Calculated properties

- HgMg3Te2Se2 [Amm2, #38]: hybrid DFT (HSE06) (remark: doubtful: it includes the strain energy of another functional's geometry) mixing enthalpy with respect to Amm2 HgMg3Te4 and Amm2 HgMg3Se4 17.11 meV/atom